DFT results

Pt2SnSe6 (space group C2/m, #12), at 600 K / r2SCAN+rVV10 / cubic anharmonic force as a percentage of the harmonic force at classical thermal displacements: 22 / percentage contribution of four-phonon processes to the scattering of heat-carrying phonons: 11 / 100 × κ_C/(κ_P + κ_C): 1
Tl3Pb2CeTe6 (space group C2/m, #12) / r2SCAN+rVV10 / EFG tensor eigenvalue V_zz for Pb: -2.64 ×10²¹ V/m² / η_Q(Pb): 0.66
UGa2 (space group P6/mmm, #191) / r²SCAN / plasma frequency ω_p: 2.11 eV / v_F,rms: 2.22 ×10⁵ m/s / product of resistivity and mean free path: 30.1 ×10⁻¹⁶ Ω m² / lowest plasma frequency ω_p: 1.99 eV / largest principal value of ω_p: 2.16 eV / figure of merit ρλ along the optimal transport axis: 27.8 ×10⁻¹⁶ Ω m²
LiGa(111) contact to WS2(0001) / r2SCAN+rVV10 with HSE06 band edges (remark: this method failed a lab check: a barrier's change between two metals on one substrate) / n-type SBH: 0.34 eV / p-type SBH: 1.16 eV
K4V2S7 (space group C2/m, #12) / HSE06 / calculated min. direct gap: 1.84 eV / calculated band gap in the presence of spin-orbit coupling: 1.82 eV
SrZr2O5 (space group Pnma, #62) / DD-r2SCANH with spin-orbit coupling / DD-r²SCANH direct–fundamental gap difference E_g,dir − E_g: 0.02 eV
Ge4As2Te7(0001)/GaAs(111)A stack, coincidence cell 2 / r2SCAN+rVV10 / work of separation W_sep: 0.444 J/m² / shortest interatomic distance across the interface: 2.97 Å / dipole potential step across the interface: -0.315 eV
V7Zn (space group R-3m), neutral V vacancy (next to 7 V and 1 Zn), 32-atom cell / r²SCAN / average outward relaxation of the first-neighbor shell around the defect: -0.101 Å / largest displacement of a host atom: 0.299 Å
Sc3ZrCu2 (space group P4/mmm, #123) / r²SCAN / cell volume per atom: 19.2 Å³/atom
Y4Pd2O (space group P21/m, #11) / r²SCAN / nearest-neighbour bond length d(Y–O): 2.20 Å / nearest-neighbour bond length d(Y–Pd): 2.84 Å
potassium hexafluoroarsenate (space group R-3, #148) / r²SCAN / hole self-trapping energy: 1.57 eV / energy of the self-trapped hole level above the valence band maximum: 4.19 eV
RuCuAl4 (space group C2/m), +1.5% uniaxial strain along [100] / r²SCAN / cell volume per atom: 13.9 Å³/atom
stannite Cu2HgGeTe4 (001), another cut / r2SCAN+rVV10 / specific surface energy: 0.62 J/m²
YScSe3 (space group Cmcm, #63) / DD-r2SCANH with spin-orbit coupling / DD-r²SCANH direct–fundamental gap difference E_g,dir − E_g: 0.55 eV
LaRh(010)/La4Ti3O12(0001) stack / r2SCAN+rVV10 / shortest interatomic distance across the interface: 2.44 Å / dipole potential step across the interface: 0.73 eV
Cr4OF11 (space group P1, #1) / r2SCAN+U / cell volume per atom: 11.4 Å³/atom
C30H10F6N2O4S2 (space group P21/c, #14), at 2 GPa / HSE06+D3(BJ) / lowest optical phonon frequency at Γ (imaginary shown as negative): 41.03 cm⁻¹
MgAg7Zn4 (space group P-1, #2) / r²SCAN / nearest-neighbour bond length d(Ag–Zn): 2.71 Å / nearest-neighbour bond length d(Mg–Ag): 2.78 Å
Y4ZnSe2S (space group P2/m) / r²SCAN / nearest-neighbour bond length d(Y–Zn): 2.80 Å / nearest-neighbour bond length d(Y–S): 2.81 Å / nearest-neighbour bond length d(Y–Se): 2.91 Å
SrIr2Al2 (space group I4/mmm, #139) / r²SCAN / L*: 81 / a* value: -2 / colour coordinate b*: 1 / chroma (C*_ab): 2
Rb2LiIrBr6 (space group P-3m1, #164), +1.2% biaxial strain in the (11-20) plane / r²SCAN / lowest optical phonon frequency at Γ (imaginary shown as negative): 24.32 cm⁻¹ / average ε_∞: 3.224 / zero-frequency electronic refractive index (directional average): 1.796
Ba3CaZn8 (space group P3m1, #156) / r²SCAN / average net Bader charge per Ba atom: 1.02 e / average net Bader charge per Ca atom: 1.30 e / average net Bader charge per Zn atom: -0.54 e
BaZnO2(10-10)/Si(111) stack / r2SCAN+rVV10 with HSE06 band edges / VBO (film − the substrate): -2.24 eV / CBO (film − the substrate): 0.63 eV
CsLaP4O12 (space group P21, #4) / r²SCAN / elastic stiffness C46: 4.2 GPa